Simulation summary

When P_{O} in amorphous Si33.33O66.67 (mean over sites) is calculated with HSE (remark: this method missed its lab check; a learned potential made the glass; HSE06 spreads holes too much in silica), the vertical level above valence band (charge +1 to 0) is 5.47 eV, the vertical level below conduction band (charge +1 to 0) is 2.03 eV, the vertical level above valence band (charge 0 to +1) is 0.93 eV, the vertical level below conduction band (charge 0 to +1) is 6.56 eV, the vertical level above valence band (charge 0 to -1) is 5.95 eV and the vertical level below conduction band (charge 0 to -1) is 1.54 eV.
When Ge_{Si} in amorphous Zr16.67Si16.67O66.67 (mean over sites) is calculated with HSE (remark: this method missed its lab check; a learned potential made the glass), the vertical level above valence band (charge -1 to 0) is 1.97 eV, the vertical level below conduction band (charge -1 to 0) is 3.60 eV, the vertical level above valence band (charge -2 to -1) is 1.72 eV and the vertical level below conduction band (charge -2 to -1) is 3.85 eV.
When Mn_{Al} in amorphous Al40O60 (mean over sites) is calculated with HSE (remark: this method missed its lab check; a learned potential made the glass; often inside a band), the vertical level above valence band (charge 0 to +1) is -0.24 eV and the vertical level below conduction band (charge 0 to +1) is 5.69 eV.
When N_{i} in amorphous Ti33.33O66.67 (mean over sites) is calculated with HSE (remark: this method missed its lab check; a learned potential made the glass), the vertical level above valence band (charge -3 to -2) is 1.02 eV and the vertical level below conduction band (charge -3 to -2) is 3.21 eV.